Calculated properties

Formula & Functional & Remark & Result \\
\hline
BiTaO$_4$(010)/GdScO$_3$(110) & r²SCAN+rVV10 & - & interfacial work of separation 1.31 J/m²; closest atomic contact across the interface 2.22 Å; interface dipole 0.29 eV \\
P4/mmm MnPt(001) on Fm-3m MgO(100) & r²SCAN+rVV10 & this method failed a lab check: work of separation & interfacial work of separation 1.26 J/m² \\
NbIr(100)/CuS$_2$(100) & r²SCAN+rVV10 & - & interfacial work of separation 4.13 J/m²; closest atomic contact across the interface 2.28 Å; work function difference (film minus the substrate) -1.55 eV \\
Fm-3m KF(100) on P-421m BaTe3(001) & r²SCAN+rVV10 & - & interfacial work of separation 0.127 J/m²; closest atomic contact across the interface 3.44 Å; interface dipole -0.181 eV \\
NiAl(110) deposited on PtSi(011) (MnP type) & r²SCAN+rVV10 & this method failed its lab check & interfacial work of separation 2.39 J/m²; min(W$_{sep}$, 2γ_metal) 2.39 J/m²; angle of contact 79 ° \\
Ta$_2$N(0001)/rhombohedral MoS$_2$(0001) & r²SCAN+rVV10 & this method failed a lab check: work of separation & interfacial work of separation 3.11 J/m² \\
cubic CdSe(110)/Sr$_3$BiN(110) & r²SCAN+rVV10 & - & interfacial work of separation 1.15 J/m²; closest atomic contact across the interface 2.23 Å; interface dipole 3.03 eV \\
ZrSi(001)/HgCdO$_2$(100) & r²SCAN+rVV10 & this method failed a lab check: work of separation & interfacial work of separation 2.82 J/m² \\
Ag$_2$F(10-10)/t-ZrO$_2$(001) & r²SCAN+rVV10 & this method failed a lab check: work of separation & interfacial work of separation 1.53 J/m² \\
cubic C(100)/polar orthorhombic ZrO$_2$(110), coincidence cell 3 & r²SCAN+rVV10 & - & interfacial work of separation 2.32 J/m²; closest atomic contact across the interface 1.39 Å; interface dipole 2.61 eV \\
cubic ZrO$_2$(111)/Cu$_2$MgSiSe$_4$(110) & r²SCAN+rVV10 & - & interfacial work of separation 0.62 J/m²; closest atomic contact across the interface 1.92 Å; interface dipole -0.42 eV \\
P63/mmc Co(10-10) on Pnma Sb2Se3(101) & r²SCAN+rVV10 & this method failed a lab check: work of separation & interfacial work of separation 2.00 J/m² \\